DFT results

Formula  Symmetry  Functional  Remark  Result
rock-salt SnTe  Fm-3m  LDA  -  unit cell volume 242.6 Å³; number of atoms in the cell 8; volume per atom 30.33 Å³
chalcopyrite copper aluminum diselenide  -  r²SCAN  -  unit cell volume (16 atoms) 345.8 Å³
CdPd<sub>7</sub>  Fm-3m, no. 225  r²SCAN+D3(BJ)  -  unit cell volume (Z = 4) 482.4 Å³; volume per atom 15.07 Å³
BaPd2Si  Pmmn  GGA-PBEsol  -  unit cell volume (Z = 2) 177.1 Å³
Sn<sub>2</sub>ZnLu  P4/nmm, no. 129  r²SCAN  -  unit cell volume 177.9 Å³; number of formula units Z 2
Sn<sub>4</sub>CuPtLa<sub>2</sub>  I-42m, no. 121  r²SCAN  -  unit cell volume 397.3 Å³; number of formula units Z 2
SnCuRu<sub>2</sub>  Pbcm, no. 57  r²SCAN  -  unit cell volume 237.8 Å³; number of atoms in the cell 16
FeNi2Ir2  R-3m  r²SCAN  -  unit cell volume (hexagonal axes) 189.1 Å³; number of atoms in the cell 15
GaTaRh<sub>2</sub>  I4/mmm, no. 139  r²SCAN  -  unit cell volume 117.3 Å³; number of atoms in the cell 8; volume per atom 14.66 Å³
HgAu<sub>4</sub>Hf  C2/m, no. 12  HISS  -  unit cell volume 224.2 Å³; number of atoms in the cell 12
ThTl<sub>2</sub>F<sub>6</sub>  P-62m, no. 189  HSE  -  unit cell volume 162.0 Å³; number of atoms in the cell 9; volume per atom 18.00 Å³
Ga<sub>2</sub>B<sub>4</sub>As<sub>3</sub>Sb<sub>3</sub>  P3m1, no. 156  HSE  -  unit cell volume 225.0 Å³; number of atoms in the cell 12
Mg2ZnGe  Cmcm  GGA-PBE  -  unit cell volume (Z = 4) 307.6 Å³; volume per atom 19.22 Å³
AlB<sub>2</sub>As<sub>2</sub>Sb  Imm2, no. 44  GGA-PBEsol  -  unit cell volume (Z = 2) 211.5 Å³; volume per atom 17.63 Å³
PbMnSc  P6<sub>3</sub>/mmc, no. 194  HISS  doubtful  unit cell volume (Z = 2) 132.9 Å³; volume per atom 22.15 Å³
niobium nitride  P-62m, no. 189  PW91  -  unit cell volume (6 atoms) 69.70 Å³; volume per atom 11.62 Å³
NiCoSi<sub>2</sub>  Pmn2<sub>1</sub>, no. 31  GGA-PBEsol  -  unit cell volume (8 atoms) 92.74 Å³
LaPd3B  Pm-3m  HISS  -  unit cell volume 84.39 Å³; number of atoms in the cell 5; volume per atom 16.88 Å³
TaNaS<sub>2</sub>  P-6m2, no. 187  r²SCAN  -  unit cell volume 71.08 Å³; number of atoms in the cell 4
AuLaO<sub>2</sub>  R-3m, no. 166  r²SCAN  -  unit cell volume (hexagonal axes) 232.7 Å³; number of atoms in the cell 12; volume per atom 19.39 Å³
calcium magnesium silicide  Pnma, no. 62  PET-OMat-S+D3(BJ) (machine-learned potential)  -  unit cell volume (Z = 4) 262.1 Å³
Bi<sub>2</sub>AuRhTh<sub>2</sub>  P-4m2, no. 115  r²SCAN+D4  -  unit cell volume 165.9 Å³; number of formula units Z 1
β-yttrium fluorosulfide  -  r²SCAN+D4  -  unit cell volume 235.6 Å³; number of atoms in the cell 12
HgZnCu<sub>2</sub>Pt<sub>8</sub>  I4/mmm, no. 139  MACE-MPA-0 (machine-learned potential)  -  unit cell volume 365.7 Å³; number of formula units Z 2